Calculated properties

Compound	Space group	Case	Method	Remark	Result	experiment
BaSI	C2/m	-	r2SCAN+rVV10	-	incompressibility 24 GPa	-
WPt6Ag	P4/mmm	-	r²SCAN	-	N(EF) 0.62 per eV per atom	-
ordered Sr0.5Ca0.5Si2	I-4m2	spin-orbit: if heavy	isotropic Eliashberg theory in r2SCAN	-	superconducting transition temperature from isotropic Eliashberg theory 0.3 K	-
LiPdCd	P3m1	-	r²SCAN	-	unscreened Drude plasma frequency ħω_p 6.36 eV; smallest eigenvalue of the unscreened plasma frequency tensor 6.13 eV; plasmonic figure of merit −ε′/ε″ at 633 nm 0.48; percentage of solar radiation absorbed by an opaque slab 34 %; visible light transmittance of a 10 nm film 32 %; bandwidth of hyperbolic dispersion 0.00 eV	-
C16H12N2S2	P21/m	-	r2SCAN+rVV10 shifted to the HSE06 gap	-	computed blueshift of the absorption onset from the bandgap 0.00 eV; absorption threshold for vertical transitions at α = 10 μm⁻¹ 2.61 eV; α_dir(589 nm) 0.00 per μm; theoretical maximum power conversion efficiency of a 0.5 μm thick solar cell from direct absorption 13.2 %	-
CsGaTe2(010)	C2/c	-	r2SCAN+rVV10	-	surface energy 0.2 J m⁻²	-
La2Mg5Ag5	Pmmm	-	r²SCAN	-	unscreened plasma frequency 3.92 eV; rms Fermi velocity ⟨v_F²⟩^(1/2) 4.54 ×10⁵ m/s; product of resistivity and mean free path 16.1 ×10⁻¹⁶ Ω m²; ħω_p,min 3.57 eV; Drude plasma energy (maximum over directions) 4.42 eV; resistivity scaling figure of merit ρλ for the best axis 12.8 ×10⁻¹⁶ Ω m²	-
LiLuNiSi	F-43m	-	LDA	-	computed bandgap 0.7 eV	-
Y3PtAu2	P4/mmm	-	r²SCAN	-	ε′(633 nm) -4.1; Im(ε) at 633 nm 4.7	-
BaPd2Au	R-3m	-	r²SCAN	-	resistivity–mean free path product along the worst axis 39.3 ×10⁻¹⁶ Ω m²	-
In(001)–monolayer InSe interface	-	-	r2SCAN+rVV10	-	unrelaxed work of adhesion 0.309 J m⁻²; height of the monolayer above the substrate surface 3.268 Å; contact work function 4.051 eV; sheet-induced vacuum level shift 0.163 eV	-
Hf3Fe2Si3	Cmcm	-	r²SCAN	-	magnitude of the spin contribution to the iron magnetic moment in the presence of SOC 1.85 μ_B	-
UCo2Pt2Sn	P-4m2	2 + 2 superlattice	PET-OMat-S (machine-learned potential)	-	cell volume per atom 17 Å^3/atom	-
Ga2Al5Sb7	R3m	+1% biaxial strain in the (0001) plane	PBEsol	-	effective mass of electrons 0.10 mₑ	-
CuSO4·3H2O	Cc	-	r²SCAN	-	net magnetization 0.088 T	-
BaAg(CO3)2	C2/c	-	r²SCAN	-	C11 130 GPa; C12 59.9 GPa; C13 41.7 GPa; C22 101 GPa; C23 40.8 GPa; C33 59.6 GPa	-
Sc2RuAl	P4/mmm	-	r²SCAN	-	resistivity–mean free path product along the worst axis 16.3 ×10⁻¹⁶ Ω m²	-
amorphous Hf0.9Sc0.1O1.67N0.19 on GaN	-	-	r²SCAN	a learned potential made the glass	gate dielectric density 8.614 g/cm^3; insulator's high-frequency relative permittivity ε∞ 4.383	-
ordered SnS0.4Se0.4Te0.2	R3m	+1.2% biaxial strain in the (10-10) plane	HSE06	-	cell volume per atom 28 Å^3/atom	-
NbNi3	P63/mmc	-	RPA@r2SCAN	-	formation enthalpy -0.3 eV/atom	NbNi3 (δ): formation enthalpy -130 kJ/mol
CsV3O8	P21/m	at 600 K	r²SCAN	-	lattice thermal conductivity 1.1 W/m·K; isotopically pure lattice thermal conductivity 1.1 W/m·K; lattice thermal conductivity at a grain size of 100 nm 1.1 W/m·K; lattice thermal diffusivity (D_lat) 0.45 mm²/s; CV per unit volume 2.54 MJ/(m³ K); mode-heat-capacity-weighted average anharmonic linewidth as a percentage of frequency 5.9	-
Th3Co3Sb4	I-43d	-	r²SCAN	-	ε′(633 nm) 9.9; Im(ε) at 633 nm 17	-
AgZnSb	Aem2	-	r²SCAN	-	lightness (L*) 78; color coordinate a* 0.00; CIELAB yellow-blue coordinate b* -1; colour coordinate C* (CIELAB) 1	-
MnPSe3 (manganese phosphorus triselenide)	R-3	-	revPBE+D3	D3 may have made this false	formation enthalpy -0.3 eV/atom	-